First-principles data

Within r2SCAN shifted to the HSE06 gap, Li2MgPdO4 in P2/m is found to have a calculated energy difference ΔE (absorption onset minus band gap) of 0.38 eV, a direct absorption onset at α = 10 μm⁻¹ of 3.46 eV, an α at 589 nm (direct transitions only) of 0.00 per μm and a theoretical maximum power conversion efficiency of a 0.5 μm thick solar cell from direct absorption of 4.6 %.

triclinic C30H34O8 in P-1, #2 was studied in r2SCAN+rVV10, where its E above hull equals 232 meV/atom, its crystal binding energy relative to isolated atoms equals 4.84 eV atom⁻¹ and its density ρ equals 1.41 g/cm³.

cubic MgLa3O in Pm-3m, #221 was studied in MACE-MPA-0 (machine-learned potential), where its lowest Γ-point phonon frequency excluding acoustic modes (imaginary reported as negative) equals 47.58 cm⁻¹.

Within r2SCAN+rVV10 with HSE06 band edges, a PtO2(100)/MgWO4(010) junction is found to have a valence-band edge of the film above that of the substrate of 1.53 eV and a conduction-band edge of the film above that of the substrate of -1.17 eV.